| compound | symmetry | theory | remark | volume of the conventional unit cell [Å³] | number of formula units Z |
|---|---|---|---|---|---|
| CuAl | P4/mmm | MACE-MPA-0 (machine-learned potential) | doubtful: it relaxed to a cell whose proportions differ from the given one's by over 8% | 26.88 | 1 |